Computed values

Fe2Cu3 [I4/mmm]; r²SCAN (remark: without LO-TO splitting); ω_max(Γ): 260 cm⁻¹
Sr₆Ta₂O₁₁ [#1]; r²SCAN (remark: without LO-TO splitting); ω_max(Γ): 797 cm⁻¹